tetragonal Al4 Nb2 Sc1 (space group I4/mmm, tetragonal) by HSE → lowest ω_opt(Γ) (< 0 if imaginary) 139.1 cm⁻¹
TiCr5 (space group C2/m) by HSE → lowest ω_opt(Γ) (< 0 if imaginary) 195.2 cm⁻¹
monoclinic Mo1 Nb1 W4 (space group C2/m, monoclinic), uniaxial strain ∥ [010]: -1.5% by GGA-PBEsol (remark: without LO-TO splitting) → top zone-centre optical mode 271 cm⁻¹
hexagonal Ge2 In3 Rh1 Sc3 (space group P6̄2m, hexagonal) by r²SCAN → shear modulus 56.1 GPa, Young's modulus E 141 GPa, Poisson ratio (ν) 0.26, volumetric mass density 6.78 g/cm3, bulk modulus under hydrostatic loading 97.8 GPa, universal elastic anisotropy index 0.16
ScCoBi (space group F-43m) by r²SCAN → ε_2^inter(3 eV) 15, ε_2^inter(5 eV) 13
rhombohedral Ce₃CmZr₄O₁₄ (space group R3̄m, rhombohedral) by r2SCAN+U shifted to the HSE06 gap → absorption threshold for vertical transitions at α = 1 μm⁻¹ 3.43 eV, computed absorption onset relative to the band gap 0.35 eV, absorption threshold for vertical transitions at α = 10 μm⁻¹ 6.49 eV, absorption coefficient at 589 nm from direct transitions 0.00 per μm, theoretical maximum power conversion efficiency of a 0.5 μm thick solar cell from direct absorption 1.5 %
chalcopyrite AgAlTe₂ by HSE → computed min. direct gap 2.054 eV; vs experiment: band gap = 2.35 eV (chalcopyrite)
hexagonal Au1 C2 Ge1 Nb4 (space group P6̄m2, hexagonal) by r²SCAN → lightness in the CIE L*a*b* color space 76, CIE a* 5, CIELAB b* 1, CIE 1976 a,b chroma 5